Computed values

## Rh2MnAl (Fm-3m), (111) surface, ending in half a plane of Mn over Rh
r²SCAN results
Δz of surface Mn (positive away from the slab center): -0.05 Å